At the r²SCAN+rVV10 and r²SCAN level, ordered Hg<sub>0.5</sub>Cd<sub>0.5</sub>Te in Cm, #8 shows an elastic constant C<sub>44</sub> of 17.2 GPa, an elastic constant C<sub>55</sub> of 14.2 GPa, an elastic constant C<sub>66</sub> of 9.8 GPa, an elastic constant C<sub>15</sub> of 2.1 GPa, an elastic constant C<sub>25</sub> of 4.6 GPa and an elastic constant C<sub>35</sub> of -6.6 GPa.